First-principles data

r2SCAN gives orthorhombic Mg$_5$Pd$_6$Al (Immm, orthorhombic) a Re ε$_r$ at 633 nm wavelength of -8.9 and an imaginary part of the dielectric constant at a wavelength of 633 nm of 6.3.
r2SCAN predicts that Ca2MnRh2 (Immm) has a Mn quadrupolar coupling magnitude of 66.6 MHz, a max. NQR freq. (Mn) of 19.1 MHz, a principal component of the electric field gradient at the rhodium site of -8.20 ×10²¹ V/m² and a (V$_{xx}$ − V$_{yy}$)/V$_{zz}$ at the Rh site of 0.22.
r2SCAN gives gold dissolved at low concentration in D022 titanium trialuminide (remark: it replaces Al) a dissolution enthalpy under solute-saturated conditions of 0.71 eV and a volume change ΔV of 1.8 Å³ per solute atom.
r2SCAN predicts that orthorhombic BaAcMnS$_4$ (Cmcm, orthorhombic) has a 5p-projected electron count per Ba site in the occupied bands of 6.0, an occupied Ba 5p band center relative to the Fermi level of -12.52 eV, a 3d-projected electron count per Mn site in the occupied bands of 5.3, an occupied Mn 3d band center relative to the Fermi level of -3.60 eV, a 6d-projected electron count per Ac site in the occupied bands of 1.7 and a 5f-projected electron count per Ac site in the occupied bands of 0.4.